Calculated properties

Q: What does r²SCAN give for monoclinic Sc₄Co₂In₅ [No. 10]?
A: The 46 component of the elastic stiffness tensor in Voigt notation is 1.9 GPa.

Q: What does r²SCAN give for monoclinic Sc₆SiSe₅ [No. 12]?
A: The 44 component of the elastic stiffness tensor in Voigt notation is 63.7 GPa, the 55 component of the elastic stiffness tensor in Voigt notation is 64.2 GPa, the 66 component of the elastic stiffness tensor in Voigt notation is 51.5 GPa, the 15 component of the elastic stiffness tensor in Voigt notation is -17.1 GPa, the 25 component of the elastic stiffness tensor in Voigt notation is 16.5 GPa and the 35 component of the elastic stiffness tensor in Voigt notation is 0.3 GPa.

Q: What does r²SCAN+rVV10 give for tetragonal Ba₂Ag₃Se₂S₂ [No. 139]?
A: The 11 component of the elastic stiffness tensor in Voigt notation is 116 GPa, the 12 component of the elastic stiffness tensor in Voigt notation is 22.7 GPa, the 13 component of the elastic stiffness tensor in Voigt notation is 36.8 GPa, the 33 component of the elastic stiffness tensor in Voigt notation is 54.3 GPa, the 44 component of the elastic stiffness tensor in Voigt notation is 22.1 GPa and the 66 component of the elastic stiffness tensor in Voigt notation is 9.7 GPa.

Task: estimate the r²SCAN+U result for NaSrCrF6 [P21/c].
Answer: 46 component of the elastic stiffness tensor in Voigt notation -4.1 GPa

Q: What does r²SCAN+U give for Mg3FeAl12Si4O24(BO3)4 [Pm]?
A: The 44 component of the elastic stiffness tensor in Voigt notation is 64.4 GPa, the 55 component of the elastic stiffness tensor in Voigt notation is 57.9 GPa, the 66 component of the elastic stiffness tensor in Voigt notation is 119 GPa, the 15 component of the elastic stiffness tensor in Voigt notation is -0.9 GPa, the 25 component of the elastic stiffness tensor in Voigt notation is 0.2 GPa and the 35 component of the elastic stiffness tensor in Voigt notation is -1.3 GPa.

Q: What does r²SCAN give for monoclinic SrMg₂Sn₄ [No. 15]?
A: The 44 component of the elastic stiffness tensor in Voigt notation is 7.1 GPa, the 55 component of the elastic stiffness tensor in Voigt notation is 10.8 GPa, the 66 component of the elastic stiffness tensor in Voigt notation is 17.6 GPa, the 15 component of the elastic stiffness tensor in Voigt notation is 1.6 GPa, the 25 component of the elastic stiffness tensor in Voigt notation is 5.7 GPa and the 35 component of the elastic stiffness tensor in Voigt notation is -6.8 GPa.

Task: estimate the r²SCAN result for orthorhombic CaMg₄Ga₂ [No. 65].
Answer: 11 component of the elastic stiffness tensor in Voigt notation 76.9 GPa, 12 component of the elastic stiffness tensor in Voigt notation 34.1 GPa, 13 component of the elastic stiffness tensor in Voigt notation 18.4 GPa, 22 component of the elastic stiffness tensor in Voigt notation 71.6 GPa, 23 component of the elastic stiffness tensor in Voigt notation 35.3 GPa and 33 component of the elastic stiffness tensor in Voigt notation 76.1 GPa

Q: What does r²SCAN give for SrCa [Pmmn]?
A: The 11 component of the elastic stiffness tensor in Voigt notation is 28.0 GPa, the 12 component of the elastic stiffness tensor in Voigt notation is 13.4 GPa, the 13 component of the elastic stiffness tensor in Voigt notation is 2.9 GPa, the 22 component of the elastic stiffness tensor in Voigt notation is 16.3 GPa, the 23 component of the elastic stiffness tensor in Voigt notation is 13.3 GPa and the 33 component of the elastic stiffness tensor in Voigt notation is 26.0 GPa.

Task: estimate the r²SCAN result for γ-Nb₄N₃.
Answer: 11 component of the elastic stiffness tensor in Voigt notation 640 GPa, 12 component of the elastic stiffness tensor in Voigt notation 115 GPa, 13 component of the elastic stiffness tensor in Voigt notation 149 GPa, 33 component of the elastic stiffness tensor in Voigt notation 605 GPa, 44 component of the elastic stiffness tensor in Voigt notation 104 GPa and 66 component of the elastic stiffness tensor in Voigt notation 137 GPa

Task: estimate the r²SCAN result for monoclinic Y₂NbC₂ [No. 15].
Answer: 44 component of the elastic stiffness tensor in Voigt notation 69.2 GPa, 55 component of the elastic stiffness tensor in Voigt notation 108 GPa, 66 component of the elastic stiffness tensor in Voigt notation 74.8 GPa, 15 component of the elastic stiffness tensor in Voigt notation -17.8 GPa, 25 component of the elastic stiffness tensor in Voigt notation 13.1 GPa and 35 component of the elastic stiffness tensor in Voigt notation -15.4 GPa

Task: estimate the r²SCAN result for monoclinic Sc₄Pd₂In₅ [No. 10].
Answer: 11 component of the elastic stiffness tensor in Voigt notation 131 GPa, 12 component of the elastic stiffness tensor in Voigt notation 52.6 GPa, 13 component of the elastic stiffness tensor in Voigt notation 60.7 GPa, 22 component of the elastic stiffness tensor in Voigt notation 111 GPa, 23 component of the elastic stiffness tensor in Voigt notation 53.8 GPa and 33 component of the elastic stiffness tensor in Voigt notation 144 GPa

Task: estimate the r²SCAN result for orthorhombic IrAsS [No. 29].
Answer: 44 component of the elastic stiffness tensor in Voigt notation 102 GPa, 55 component of the elastic stiffness tensor in Voigt notation 99.0 GPa and 66 component of the elastic stiffness tensor in Voigt notation 102 GPa

Task: estimate the r²SCAN result for rhombohedral ScIrF₆ [No. 148].
Answer: 15 component of the elastic stiffness tensor in Voigt notation 5.6 GPa

Task: estimate the r²SCAN result for monoclinic Ba₃In₂Sn₄ [No. 12].
Answer: 11 component of the elastic stiffness tensor in Voigt notation 48.3 GPa, 12 component of the elastic stiffness tensor in Voigt notation 34.8 GPa, 13 component of the elastic stiffness tensor in Voigt notation 16.5 GPa, 22 component of the elastic stiffness tensor in Voigt notation 74.7 GPa, 23 component of the elastic stiffness tensor in Voigt notation 15.4 GPa and 33 component of the elastic stiffness tensor in Voigt notation 69.9 GPa

Task: estimate the r²SCAN+rVV10 result for triclinic AgBi₂Cl₈ [No. 2].
Answer: 24 component of the elastic stiffness tensor in Voigt notation 2.8 GPa, 25 component of the elastic stiffness tensor in Voigt notation 2.7 GPa, 26 component of the elastic stiffness tensor in Voigt notation -0.9 GPa, 34 component of the elastic stiffness tensor in Voigt notation -1.1 GPa, 35 component of the elastic stiffness tensor in Voigt notation 7.4 GPa and 36 component of the elastic stiffness tensor in Voigt notation 0.5 GPa

Q: What does r²SCAN+rVV10 and r²SCAN give for monoclinic C₄H₇KO₆ [No. 9]?
A: The 46 component of the elastic stiffness tensor in Voigt notation is -3.7 GPa.

Q: What does r²SCAN give for tetragonal VFeCoRh [No. 119]?
A: The 11 component of the elastic stiffness tensor in Voigt notation is 245 GPa, the 12 component of the elastic stiffness tensor in Voigt notation is 183 GPa, the 13 component of the elastic stiffness tensor in Voigt notation is 151 GPa, the 33 component of the elastic stiffness tensor in Voigt notation is 215 GPa, the 44 component of the elastic stiffness tensor in Voigt notation is 109 GPa and the 66 component of the elastic stiffness tensor in Voigt notation is 156 GPa.

Task: estimate the r²SCAN result for monoclinic In₃AlN₄ [No. 8].
Answer: 46 component of the elastic stiffness tensor in Voigt notation -3.0 GPa

Q: What does r²SCAN+U and HSE06 give for tetragonal MgFeCrO₄ [No. 91]?
A: The 11 component of the elastic stiffness tensor in Voigt notation is 290 GPa, the 12 component of the elastic stiffness tensor in Voigt notation is 102 GPa, the 13 component of the elastic stiffness tensor in Voigt notation is 147 GPa, the 33 component of the elastic stiffness tensor in Voigt notation is 249 GPa, the 44 component of the elastic stiffness tensor in Voigt notation is 98.3 GPa and the 66 component of the elastic stiffness tensor in Voigt notation is 50.6 GPa.

Q: What does r²SCAN+U give for monoclinic La₂CoGeO₆ [No. 14]?
A: The 46 component of the elastic stiffness tensor in Voigt notation is 2.8 GPa.

Task: estimate the r²SCAN result for tetragonal HfTiON₂ [No. 107].
Answer: 11 component of the elastic stiffness tensor in Voigt notation 211 GPa, 12 component of the elastic stiffness tensor in Voigt notation 159 GPa, 13 component of the elastic stiffness tensor in Voigt notation 129 GPa, 33 component of the elastic stiffness tensor in Voigt notation 273 GPa, 44 component of the elastic stiffness tensor in Voigt notation 23.4 GPa and 66 component of the elastic stiffness tensor in Voigt notation 144 GPa

Task: estimate the r²SCAN result for tetragonal Ca₂Rh₄InGe₃ [No. 115].
Answer: 11 component of the elastic stiffness tensor in Voigt notation 158 GPa, 12 component of the elastic stiffness tensor in Voigt notation 91.7 GPa, 13 component of the elastic stiffness tensor in Voigt notation 109 GPa, 33 component of the elastic stiffness tensor in Voigt notation 165 GPa, 44 component of the elastic stiffness tensor in Voigt notation 34.1 GPa and 66 component of the elastic stiffness tensor in Voigt notation 55.1 GPa

Q: What does r²SCAN give for Bi6GaNb3O18 [P1]?
A: The 11 component of the elastic stiffness tensor in Voigt notation is 173 GPa, the 12 component of the elastic stiffness tensor in Voigt notation is 12.9 GPa, the 13 component of the elastic stiffness tensor in Voigt notation is 67.7 GPa, the 22 component of the elastic stiffness tensor in Voigt notation is 142 GPa, the 23 component of the elastic stiffness tensor in Voigt notation is 50.9 GPa and the 33 component of the elastic stiffness tensor in Voigt notation is 114 GPa.

Q: What does r²SCAN give for monoclinic Ag₄TeO₅ [No. 15]?
A: The 11 component of the elastic stiffness tensor in Voigt notation is 101 GPa, the 12 component of the elastic stiffness tensor in Voigt notation is 68.1 GPa, the 13 component of the elastic stiffness tensor in Voigt notation is 48.4 GPa, the 22 component of the elastic stiffness tensor in Voigt notation is 94.3 GPa, the 23 component of the elastic stiffness tensor in Voigt notation is 52.5 GPa and the 33 component of the elastic stiffness tensor in Voigt notation is 77.0 GPa.